{"compound": "orthorhombic iron diselenide", "method": "revTPSS", "unit cell volume [Å³]": 96.84, "number of formula units Z": 2}
{"compound": "rhombohedral InGa₃P₂Sb₂", "space_group": "R3m", "method": "vdW-DF2", "volume of the conventional unit cell (hexagonal axes, 24 atoms) [Å³]": 701.1}